Computed values

1. tetragonal HfZrMoNi [#99]: MACE-MPA-0 (machine-learned potential) unit cell volume 70.29 Å³, number of atoms in the cell 4, volume per atom 17.57 Å³